Within the learned potential PET-MAD (at r2SCAN's structures), Cs4Ge9 [I4mm] is found to have an E_f (MLIP) of -0.182 eV/atom, an energy in excess of the mixture or the other attempt from a machine-learned interatomic potential of 20 meV atom⁻¹ and a MLIP pressure at the DFT cell of 0.0 GPa.